Calculated properties

Task: estimate the r²SCAN result for Y6Rh5Ir [Cmmm].
Answer: unit cell volume (Z = 2) 478.3 Å³

Q: What does PBE give for aluminum nitride (AlN)?
A: The cell volume is 42.87 Å³ and the number of formula units Z is 2.

Q: What does r²SCANh give for Ca$_{3}$VN$_{3}$ [#63]?
A: The volume of the unit cell is 441.3 Å³ and the number of atoms in the cell is 28.

Q: What does r²SCAN+rVV10 give for vacancy-ordered double perovskite cesium titanium bromide?
A: The unit-cell volume is 1197 Å³ and the number of atoms in the cell is 36.

Q: What does r²SCAN+rVV10 give for Cd$_{3}$ZnTe$_{4}$ [#215]?
A: The cell volume (8 atoms) is 263.0 Å³.

Q: What does PBEsol give for cubic calcium metasilicate perovskite [#221]?
A: The unit-cell volume (5 atoms) is 45.59 Å³.

Task: estimate the PBEsol result for W$_{2}$Ru$_{5}$Ni [#38].
Answer: volume of the unit cell (Z = 2) 216.2 Å³

Q: What does SevenNet-l3i5 (machine-learned potential) give for L12 Ni$_{3}$Sn [#221]?
A: The cell volume V is 51.71 Å³, the number of atoms in the cell is 4 and the volume per atom is 12.93 Å³.

Q: What does EAM (force field) give for FeCo3Pt2Ni6 [Immm]?
A: The unit cell volume (24 atoms) is 272.4 Å³.

Q: What does r²SCAN+rVV10 give for YSc$_{4}$GaN$_{6}$ [#65]?
A: The conventional cell volume is 279.7 Å³ and the number of atoms in the cell is 24.

Q: What does r²SCAN give for PdBi$_{3}$ [#68]?
A: The unit cell volume is 883.5 Å³ and the number of atoms in the cell is 32.

Q: What does r²SCAN+U give for LiU$_{2}$O$_{6}$ [#34]?
A: The volume of the conventional unit cell (Z = 2) is 257.2 Å³ and the volume per atom is 14.29 Å³.

Q: What does PET-MAD-S 1.6 (machine-learned potential) give for Cs$_{2}$TiWCl$_{6}$ [#164]?
A: The unit cell volume (10 atoms) is 266.4 Å³ and the volume per atom is 26.64 Å³.

Task: estimate the r²SCAN result for indium (In) [#221].
Answer: unit cell volume 28.25 Å³ and number of atoms in the cell 1

Task: estimate the r²SCAN result for HfWSi [F-43m].
Answer: volume of the conventional unit cell 232.9 Å³ and number of formula units Z 4

Task: estimate the r²SCAN+rVV10 result for BaAg2SiSe2S2 [Fmm2].
Answer: unit cell volume (32 atoms) 772.5 Å³

Q: What does PBEsol give for Hf3PtZn2 [P-3m1]?
A: The unit cell volume (6 atoms) is 105.3 Å³.

Task: estimate the MACE-MPA-0 (machine-learned potential) result for FeCoB2 [Pmn21].
Answer: volume of the unit cell (Z = 2) 61.77 Å³

Q: What does LDA give for MnFe3PtNi [Pmm2] (remark: doubtful)?
A: The unit cell volume is 66.40 Å³, the number of formula units Z is 1 and the volume per atom is 11.07 Å³.

Q: What does PET-OMat-S (machine-learned potential) give for AlBNSb [R3m]?
A: The cell volume (hexagonal axes) is 178.7 Å³ and the number of atoms in the cell is 12.

Task: estimate the r²SCAN+rVV10 result for CsHf2Br9 [P2/c].
Answer: unit-cell volume 793.2 Å³ and number of atoms in the cell 24

Task: estimate the PET-OMat-S (machine-learned potential) result for TiAgAl$_{2}$ [#160].
Answer: unit cell volume (hexagonal axes) 202.0 Å³ and number of atoms in the cell 12

Q: What does r²SCAN+U give for Ca$_{7}$Ni$_{12}$ReO$_{32}$ [#8]?
A: The volume of the conventional unit cell is 1164 Å³ and the number of formula units Z is 2.

Q: What does SevenNet-0+D3(BJ) (machine-learned potential) give for CdHgS$_{2}$ [#122]?
A: The cell volume V (16 atoms) is 411.8 Å³.